When the magnesium vacancy in tetragonal MgZrN$_{2}$ (I4$_{1}$/amd) is calculated with r²SCAN with HSE06 band edges, the zero-phonon line for hole capture in charge state +3 is 0.83 eV and the classical hole capture barrier (q = +3) is 0.00 eV. When interstitial V in ScVO4 (Cmcm) is calculated with r²SCAN with HSE06 band edges, the 0–0 transition energy for electron capture starting from charge state +3 is 2.32 eV, the relaxation energy for electron capture in charge state +3 is 1.18 eV, the avg. phonon energy (e⁻ capture at q = +3) is 39 meV, the classical ΔE$_{b}$ for nonradiative electron capture at charge +3 is 0.27 eV, the photoluminescence peak energy for radiative recombination of a conduction-band electron with the defect in charge state +3 is 1.13 eV and the PL band width W(300 K) for electron capture by the +3 state is 0.63 eV.